{"compound": "monoclinic Sr2VWO6", "space_group": "C2/m", "method": "r2SCAN+U", "net magnetic moment [μB/atom]": 0.00}
{"compound": "Sr3TaN3", "space_group": "P63/m", "method": "r2SCAN", "shear modulus [GPa]": 21.4, "Young's modulus [GPa]": 57.8, "Poisson ratio": 0.35, "density [g/cm³]": 5.44, "hydrostatic bulk modulus [GPa]": 63.2, "universal anisotropy index": 4.0}
{"compound": "triclinic Ga5BAs6", "space_group": "P1", "system": "S_As (site 5 of 6), 1 in 24", "method": "HSE06", "remark": "doubtful", "substitution energy [eV]": 0.29}
{"compound": "trigonal Zr3Mo4Se14", "space_group": "P312", "system": "start: HSE06", "method": "G0W0@HSE06", "least direct gap by G0W0 from HSE06 [eV]": 0.98, "excess of the least direct gap over the band gap by G0W0 from HSE06 [eV]": 0.16}
{"compound": "Sr2Ir3AgSb4", "space_group": "P-4m2", "method": "r2SCAN", "permittivity at 633 nm (ε1)": -3.3, "permittivity at 633 nm (ε2)": 8.6}
{"compound": "orthorhombic IrPTe", "space_group": "Pbca", "system": "Ge_P", "method": "r2SCAN with HSE06 band edges", "transition level above valence band (0/-1) [eV]": 0.02, "transition level below conduction band (0/-1) [eV]": 1.51}
{"compound": "orthorhombic La3BiO7", "space_group": "Cmcm", "method": "r2SCANh", "volume [Å³/atom]": 15.9}
{"compound": "Ba2ZnZrS5", "space_group": "Cmc21", "method": "r2SCAN+rVV10", "volume [Å³/atom]": 24.7}
{"compound": "La3TiO6", "space_group": "Cmc21", "method": "r2SCAN+U", "effective density of valence states at 300 K [per cm³]": 1.5e+21, "distance to the next valence band of its spin [eV]": 0.00}
{"compound": "monoclinic Zr3CoGa", "space_group": "C2/m", "method": "r2SCAN", "volume [Å³/atom]": 19.3}
{"compound": "orthorhombic Y4PtS2", "space_group": "Cmcm", "method": "r2SCAN", "states at Fermi level with spin-orbit coupling [per eV per atom]": 0.47, "cohesive energy with spin-orbit coupling [eV/atom]": 5.62}
{"compound": "rhombohedral neodymium gallium borate (NdGa3(BO3)4)", "space_group": "R32", "method": "r2SCAN", "lattice thermal conductivity in its best direction at 300 K by the Boltzmann equation in r2SCAN [W/(m K)]": 5.51}
{"compound": "monoclinic Ba2CaSn2Sb4", "space_group": "C2/m", "system": "119Sn Mössbauer spectrum", "method": "r2SCAN+rVV10", "isomer shift against CaSnO3 or SnO2 (Sn) [mm/s]": 2.73, "quadrupole splitting (Sn) [mm/s]": -0.90, "field gradient Vzz (Sn) [×10²¹ V/m²]": 9.57, "field gradient's asymmetry (Sn)": 0.93}
{"compound": "hexagonal arsenic telluride (As2Te3)", "space_group": "P63cm", "system": "(11-20) face", "method": "r2SCAN+rVV10", "surface ionization energy [eV]": 4.93}
{"compound": "tetragonal Sc4Au3Cu", "space_group": "P4/mmm", "system": "+1.5% biaxial strain in the (001) plane, other dimensions held", "method": "PBEsol", "remark": "doubtful", "energy relative to the unstrained cell [meV/atom]": 6.015}
{"compound": "hexagonal Ca10V3O12(PO4)3F2", "space_group": "P-6", "method": "r2SCAN", "formation energy [eV/atom]": -3.23}